calciotantite (CaO11Ta4) was studied in DFT-PBEsol, where its conventional cell volume equals 410.2 Å³ and its number of atoms in the cell equals 32.

Within DFT-r2SCAN, Ga3N4Sc (space group Cm) is found to have a unit-cell volume of 194.2 Å³ and a number of formula units Z of 2.

As2B2GaN (space group P3m1) was studied in DFT-r2SCAN, where its unit cell volume (Z = 1) equals 78.78 Å³ and its volume per atom equals 13.13 Å³.

C10H10Cl6CoN2 (space group P-1) was studied in r2SCAN+rVV10, where its volume of the conventional unit cell equals 774.3 Å³ and its number of atoms in the cell equals 58.

Ag3Al6Ce (space group P6/mmm) was studied in DFT-r2SCAN, where its cell volume V equals 187.0 Å³, its number of formula units Z equals 1 and its volume per atom equals 18.70 Å³.

Within MS0, Be5Pt (space group F-43m) is found to have a conventional cell volume (24 atoms) of 209.4 Å³.

Within r2SCAN+rVV10, Cu2VS2 (space group P2/m) is found to have a unit cell volume of 163.5 Å³, a number of formula units Z of 2 and a volume per atom of 16.35 Å³.

Within DFT-PBE, MnS (space group R-3m) is found to have a unit-cell volume (hexagonal axes, 6 atoms) of 101.4 Å³.

HgPbSe5Sn3 (space group Cm) was studied in DFT-PBEsol (remark: doubtful: the cells may differ in a second way, such as a distortion that only some of them made, so their differences needn't come from the stated change), where its conventional cell volume (Z = 2) equals 522.9 Å³.

AgAlO4Si (space group R3c) was studied in DFT-r2SCAN, where its unit-cell volume (hexagonal axes) equals 2286 Å³ and its number of atoms in the cell equals 126.

Within SevenNet-0 (machine-learned potential), HfNiP (space group Pnma) is found to have a cell volume (12 atoms) of 166.6 Å³.

Hf2O10Pb3 (space group Pca2_1) was studied in DFT-r2SCAN, where its unit cell volume equals 784.2 Å³, its number of atoms in the cell equals 60 and its volume per atom equals 13.07 Å³.

HfS6Zr2 (space group P-3m1) was studied in r2SCAN+D3(BJ), where its volume of the unit cell equals 202.7 Å³, its number of formula units Z equals 1 and its volume per atom equals 22.52 Å³.

S4Ta3 (space group P6_3/mmc) was studied in r2SCAN+rVV10, where its conventional cell volume (14 atoms) equals 237.7 Å³.

Within DFT-r2SCAN, Ba3IrN3 (space group P6_3/m) is found to have a cell volume V of 319.3 Å³ and a number of atoms in the cell of 14.

Mn2FePtPd4 (space group Pmm2) was studied in DFT-PBEsol (remark: not the ground state), where its unit cell volume equals 113.1 Å³, its number of formula units Z equals 1 and its volume per atom equals 14.14 Å³.